Calculations on Tl2SiCl6 (space group P63mc) with r2SCAN+rVV10 yield a density of 4.90 g/cm³, a decomposition energy (negative if stable) of 47 meV/atom and an atomization energy per atom of 3.26 eV atom⁻¹.